First-principles data

Q: What does DFT (r2SCAN) give for Ba5PtN (space group C2/c, #15)?
A: The magnetization is 0.007 T and the spin polarization ratio at the Fermi level is -14 %.

Task: estimate the r2SCAN shifted to the HSE06 gap result for Ba2AgUO6 (space group C2/m, #12).
Answer: computed onset–gap separation (E_onset − E_gap) 0.12 eV, direct-transition absorption onset at α = 10 × 10⁴ cm⁻¹ 1.89 eV and ideal solar conversion efficiency of a 0.5 micron thick PV cell without phonon-assisted absorption 21.9 %